r2SCAN+D3(BJ) gives VS₂ (vanadium disulfide) in #164 a cell volume V (Z = 1) of 50.88 Å³. r2SCAN+D3(BJ) predicts that Sn3GeS2Se6 in P3m1 has a unit-cell volume of 295.4 Å³ and a number of atoms in the cell of 12. r2SCAN+U predicts that F6 Fe1 Pd1 in #148 has a cell volume (hexagonal axes) of 302.9 Å³, a number of atoms in the cell of 24 and a volume per atom of 12.62 Å³. SevenNet-0 (machine-learned potential) predicts that O8 P4 Zr7 in #2 has a volume of the conventional unit cell of 312.8 Å³, a number of formula units Z of 1 and a volume per atom of 16.46 Å³. PBEsol gives La1 Mg1 Rh1 Si2 in #119 a unit-cell volume of 183.7 Å³ and a number of formula units Z of 2. PBE gives zinc-blende BP in F-43m a volume of the unit cell (8 atoms) of 93.62 Å³. optB88-vdW gives Ag1 Pb1 Sb1 in #216 a unit cell volume (Z = 4) of 346.0 Å³. r²SCAN gives BaAl2Po4 in I422 a conventional cell volume of 540.5 Å³ and a number of atoms in the cell of 14. PBEsol predicts that Pt1 Rh3 in #25 has a unit cell volume of 55.79 Å³ and a number of formula units Z of 1. PBEsol predicts that SrY4S5 in R-3m has a unit cell volume (hexagonal axes, 30 atoms) of 640.3 Å³. r²SCAN gives As1 La1 Na1 O2 Ru1 Te1 Th1 in #129 a conventional cell volume (16 atoms) of 322.7 Å³. r2SCAN+rVV10 gives Tl₂MoO₄ (thallium molybdate) in #19 a cell volume of 530.3 Å³, a number of atoms in the cell of 28 and a volume per atom of 18.94 Å³. MACE-MPA-0 (machine-learned potential) predicts that alpha-lead dioxide in #60 has a cell volume V (12 atoms) of 172.8 Å³. PBEsol gives H4 N4 Ti1 Zr3 in #107 a cell volume of 261.9 Å³ and a number of formula units Z of 2. MS-PBEl gives Au1 P1 Pd5 in #123 a unit-cell volume of 105.7 Å³ and a number of formula units Z of 1. r²SCAN gives Sc7Al3 in Immm a unit cell volume of 431.8 Å³ and a number of formula units Z of 2.